First-principles data

Task: estimate the r2SCAN meta-GGA result for LaGdAu (I4mm).
Answer: volume of the conventional unit cell 172.7 Å³, number of formula units Z 2 and volume per atom 28.79 Å³

Q: What does DFT (PBEsol) give for Pd2PtFe5 (Cmmm)?
A: The volume of the conventional unit cell is 206.7 Å³ and the number of atoms in the cell is 16.

Q: What does DFT (PBEsol) give for Rb2KIrO6 (Fm-3m)?
A: The volume of the conventional unit cell is 688.8 Å³ and the number of formula units Z is 4.

Task: estimate the r2SCAN meta-GGA result for KO3Cl phase II (R3m).
Answer: volume of the conventional unit cell (hexagonal axes, Z = 3) 238.6 Å³ and volume per atom 15.91 Å³

Q: What does DFT (PBE) give for CaHf2SnO6 (Pmn21)?
A: The volume of the conventional unit cell (20 atoms) is 271.6 Å³.

Q: What does r2SCAN meta-GGA give for Mn7Cl12 (P1)?
A: The volume of the conventional unit cell (19 atoms) is 473.7 Å³ and the volume per atom is 24.93 Å³.

Task: estimate the TPSS result for SnCu (Cmcm).
Answer: volume of the conventional unit cell (Z = 4) 145.2 Å³

Task: estimate the DFT (PBE) result for nevskite (bismuth monoselenide).
Answer: volume of the conventional unit cell 385.0 Å³ and number of atoms in the cell 12

Task: estimate the DFT (PBEsol) result for Pb3Ti2SiO9 (P4/mmm).
Answer: volume of the conventional unit cell (15 atoms) 172.1 Å³

Q: What does r²SCAN+rVV10 give for ScTe3 (P21/m)?
A: The volume of the conventional unit cell is 239.2 Å³ and the number of formula units Z is 2.

Task: estimate the PBEsol+SOC result for Ga4AlSb4As (Imm2).
Answer: volume of the conventional unit cell 549.3 Å³, number of formula units Z 2 and volume per atom 27.46 Å³

Task: estimate the MACE-MPA-0 (machine-learned potential) result for Ba4Zr3TaO12 (Im-3m).
Answer: volume of the conventional unit cell (Z = 2) 603.3 Å³ and volume per atom 15.08 Å³

Q: What does DFT (PBEsol) give for Sc2GeS (R-3m)?
A: The volume of the conventional unit cell (hexagonal axes, Z = 3) is 224.2 Å³.

Q: What does DFT (PBEsol) give for Nb3Mo2Rh (Cmmm)?
A: The volume of the conventional unit cell (Z = 4) is 385.0 Å³.

Q: What does r2SCAN meta-GGA give for OsBe3 (Fm-3m)?
A: The volume of the conventional unit cell (Z = 4) is 153.8 Å³.

Task: estimate the DFT (PBE) result for TaNi2 (I4/mmm).
Answer: volume of the conventional unit cell (Z = 2) 79.62 Å³

Task: estimate the PET-MAD-S 1.6 (machine-learned potential) result for Cd3HgSn2Si2P8 (C2).
Answer: volume of the conventional unit cell (32 atoms) 748.2 Å³

Q: What does r2SCAN meta-GGA give for Ca2SnGeTe4 (Cm)?
A: The volume of the conventional unit cell is 515.5 Å³ and the number of formula units Z is 2.

Q: What does rev-vdW-DF2 give for ZrHf3SSe7 (Cm)?
A: The volume of the conventional unit cell (24 atoms) is 589.8 Å³.

Task: estimate the SCAN result for Mg8SeTe7 (Pmm2).
Answer: volume of the conventional unit cell 520.3 Å³ and number of atoms in the cell 16

Q: What does MACE-MPA-0 (machine-learned potential) give for Zr2Fe2In (P4/mbm)?
A: The volume of the conventional unit cell is 174.2 Å³ and the number of atoms in the cell is 10.

Q: What does PBE+D3(BJ) give for PtNiTe2 (R3m)?
A: The volume of the conventional unit cell (hexagonal axes, 12 atoms) is 246.9 Å³.

Task: estimate the r2SCAN meta-GGA result for Co2GeS4 (I-42m).
Answer: volume of the conventional unit cell (14 atoms) 282.4 Å³

Q: What does r2SCAN meta-GGA give for Cs3Hg6Sn4F23 (C2/m)?
A: The volume of the conventional unit cell is 1395 Å³ and the number of atoms in the cell is 72.

Q: What does HISS give for CaLaAg2Pb2 (P-3m1)?
A: The volume of the conventional unit cell is 161.1 Å³, the number of atoms in the cell is 6 and the volume per atom is 26.86 Å³.

Task: estimate the r²SCAN+rVV10 result for Zn4TeSe3 (P-43m).
Answer: volume of the conventional unit cell 190.5 Å³ and number of formula units Z 1

Q: What does vdW-DF3-opt2 give for Cu2ZnSiSe2Te2 (Fmm2)?
A: The volume of the conventional unit cell (Z = 4) is 766.5 Å³ and the volume per atom is 23.95 Å³.

Q: What does r²SCAN+U give for Rb2ZrV2O8 (P-3)?
A: The volume of the conventional unit cell (13 atoms) is 248.4 Å³ and the volume per atom is 19.11 Å³.

Q: What does DFT (PBE) give for Ta2OsIr (I4/mmm)?
A: The volume of the conventional unit cell (8 atoms) is 129.8 Å³.

Q: What does DFT (PBEsol) give for Mg2ZrAu2Ga2 (C2/m)?
A: The volume of the conventional unit cell is 259.4 Å³, the number of formula units Z is 2 and the volume per atom is 18.53 Å³.

Q: What does DFT (PBEsol) give for BeMn3Se4 (Cm)?
A: The volume of the conventional unit cell is 339.6 Å³ and the number of atoms in the cell is 16.

Task: estimate the DFT (PBE) result for Ni7Cu (P-6m2).
Answer: volume of the conventional unit cell 88.24 Å³ and number of formula units Z 1